Crystal; Space group; Functional; Remark; Mean electron effective mass [m_e]
PtKRbF6; P312, #149; r2SCAN+SOC; doubtful; 7.66
Ga2I3Br; C2, #5; rVV10; -; 0.26
AlCdSiN3; P2_1, #4; HSEsol; -; 0.36
Y3Ca3As2PS3; Cm, #8; r2SCAN+rVV10; doubtful; 0.30
PdSiTe3; C2/m, #12; r2SCAN+rVV10; -; 0.35
PdSO4; C2/c; r²SCAN; -; 3.90
RbGaC2O6; R-3; HSE; -; 0.99
C14H17N3O3; P-1, #2; r2SCAN+rVV10; -; 4.40